Computed values

## trigonal Hf2Ta3WC6 (P-3m1, No. 164)
MS1 results
volume of the unit cell: 135.4 Å³
number of formula units Z: 1
volume per atom: 11.29 Å³

## monoclinic HgNO3 (P2_1, No. 4)
r²SCAN+rVV10 results
cell volume: 584.4 Å³
number of formula units Z: 8

## Pb3SnBr6Cl2 (C2/m)
r²SCAN+rVV10 results
unit cell volume (24 atoms): 826.3 Å³
volume per atom: 34.43 Å³

## triclinic BaPtSe6 (P-1, No. 2)
PBEsol results
volume of the unit cell (Z = 1): 255.9 Å³

## monoclinic SrCaSn2Te4 (P2/m, No. 10)
r2SCAN results
volume of the conventional unit cell: 274.2 Å³
number of formula units Z: 1

## monoclinic Mg3Ag2Ga4 (C2/m, No. 12)
r2SCAN results
cell volume (Z = 2): 332.3 Å³

## tetragonal Ca2OSe (I-42d, No. 122)
r2SCAN results
unit cell volume: 348.8 Å³
number of atoms in the cell: 16

## tetragonal Sn2ZrTiO6 (P4mm, No. 99)
PBE results
volume of the conventional unit cell: 143.4 Å³
number of formula units Z: 1
volume per atom: 14.34 Å³

## hexagonal V2NbN3 (P-6m2, No. 187)
PET-MAD-S 1.6 (machine-learned potential) results
unit-cell volume: 55.98 Å³
number of atoms in the cell: 6

## tetragonal BaZnSe2 (I-42d, No. 122)
HSEsol results
volume of the unit cell (16 atoms): 436.5 Å³

## monoclinic Y2Si2O7 (C2, No. 5)
PBEsol results
cell volume V (88 atoms): 1082 Å³
volume per atom: 12.30 Å³

## Al2PAs (P3m1)
MACE-MPA-0 (machine-learned potential) results
volume of the unit cell: 88.24 Å³
number of atoms in the cell: 4

## trigonal ordered Hg0.25Mg0.75Se0.25Te0.75 (P3m1, No. 156)
PET-OMat-S (machine-learned potential) results
unit cell volume (8 atoms): 264.9 Å³
volume per atom: 33.11 Å³

## cubic MgPd2Ag (F-43m, No. 216)
MACE-MPA-0 (machine-learned potential) results
unit-cell volume: 265.0 Å³
number of formula units Z: 4

## tetragonal MgLa2GeO6 (P4/mmm, No. 123)
MACE-MPA-0 (machine-learned potential) results
cell volume V: 119.3 Å³
number of atoms in the cell: 10

## monoclinic ordered Pb2CdSe1.5S0.5Te (Cm, No. 8)
PBEsol results
cell volume V (24 atoms): 656.7 Å³

## monoclinic Pd6Cu3Al (P2_1/m, No. 11)
r2SCAN results
unit cell volume: 275.2 Å³
number of formula units Z: 2

## 1T-SnSe2
LDA results
conventional cell volume (3 atoms): 74.84 Å³
volume per atom: 24.95 Å³

## cubic YRuGa3 (Pm-3m, No. 221)
r2SCAN results
volume of the conventional unit cell: 260.6 Å³
number of atoms in the cell: 15

## Sc3W2Se (Immm)
PET-OMAD-S (machine-learned potential) results
cell volume V: 236.5 Å³
number of formula units Z: 2

## orthorhombic PdNSe2F6 (Cmmm, No. 65)
rev-vdW-DF2 results
volume of the conventional unit cell (20 atoms): 316.0 Å³

## orthorhombic RuCu2 (Cmcm, No. 63)
MACE-MPA-0 (machine-learned potential) results
volume of the conventional unit cell (12 atoms): 152.1 Å³

## trigonal TaMo2S2Se4 (P3m1, No. 156)
rVV10 results
unit cell volume (Z = 1): 187.1 Å³

## tetragonal Ag4CuAu3As4 (I-42m, No. 121)
HSE06 results
volume of the conventional unit cell: 447.0 Å³
number of formula units Z: 2
volume per atom: 18.63 Å³